## Rb2Na2SeTe (P4mm)
PBEsol results
unit cell volume: 199.4 Å³
number of formula units Z: 1
volume per atom: 33.23 Å³